R-Nb2O5 [C2/m], Mo on Nb's site
functional: hybrid DFT (HSE06)
photoluminescence linewidth at 300 K for recombination of a valence-band hole with the defect in charge state 0: 0.77 eV

tetragonal Ti4VN4 [No. 87]
functional: r2SCAN, from the Fermi surface
average Drude plasma frequency: 3.51 eV